When CaEu$_{2}$UO$_{6}$ (P2$_{1}$/c, #14) is calculated with r2SCAN, the cell volume (Z = 2) is 297.8 Å³. When NbRh (P2$_{1}$/m, #11) is calculated with PBEsol, the unit-cell volume is 61.89 Å³, the number of formula units Z is 2 and the volume per atom is 15.47 Å³. We ran PBEsol on Sn5Si10C (P3m1) and found that its conventional cell volume (16 atoms) is 360.5 Å³. We ran MACE-MPA-0 (machine-learned potential) on SrAs$_{2}$O$_{6}$ (P-31m, #162) and found that its conventional cell volume is 116.7 Å³, its number of atoms in the cell is 9 and its volume per atom is 12.96 Å³. When Ba$_{3}$ScMn$_{2}$O$_{9}$ (P-3m1, #164) is calculated with MACE-MPA-0 (machine-learned potential), the unit cell volume (Z = 1) is 198.8 Å³. We ran PBEsol on Nb$_{2}$Co$_{2}$In (P4/mbm, #127) and found that its unit cell volume is 148.7 Å³ and its number of atoms in the cell is 10. When Fe$_{2}$Ni$_{9}$Pb (P4/mmm, #123) is calculated with rVV10, the volume of the unit cell is 147.2 Å³ and the number of formula units Z is 1. We ran PET-OMAD-S (machine-learned potential) on CuPt-ordered In$_{2}$PAs and found that its unit cell volume (hexagonal axes, 12 atoms) is 321.4 Å³ and its volume per atom is 26.79 Å³.